Computed values

Formula	Symmetry	Method	Remark	Result
orthorhombic CuNi	Fdd2, no. 43	LDA	-	magnetic moment 0.10 μB per formula unit
MnB2	R-3m	r2SCAN	-	net moment per formula unit 0.00 μB
La4Au2O	Cmce	r2SCAN	-	total spin moment 0.00 μB/formula unit
MnFeAl	P4/nmm	LDA	other calculations of this phase find no net moment	net magnetic moment per f.u. 1.62 μ_B
hexagonal Co4Fe3Lu2B3	P6/mmm, no. 191	PBE	-	total magnetic moment 7.12 μB per formula unit
triclinic Al5Mg4BiTe10	P1, no. 1	r2SCAN+rVV10	-	total magnetic moment 0.00 μB/formula unit
trigonal Be2N5H3B4F4	P3, no. 143	r2SCAN+rVV10	-	magnetic moment per formula unit 0.00 μB
monoclinic Ta3ZrN6	P2_1/m, no. 11	r2SCAN	-	magnetic moment per formula unit 0.00 μB